{"formula": "CsPb₂O₄", "sg": "R3m", "xc": "r²SCAN+SOC", "valence spin splitting [meV]": 7, "conduction spin splitting [meV]": 0.00}
{"formula": "Y₄GeBi₂Se", "sg": "P2/m", "xc": "r²SCAN+rVV10", "band centre from the Fermi level (filled shells, Bi 6s) [eV]": -10.79, "electrons per atom (filled shells, Bi 6p)": 3.8, "band centre from the Fermi level (filled shells, Bi 6p) [eV]": -2.20, "electrons per atom (filled shells, Se 4p)": 4.7, "band centre from the Fermi level (filled shells, Se 4p) [eV]": -4.44}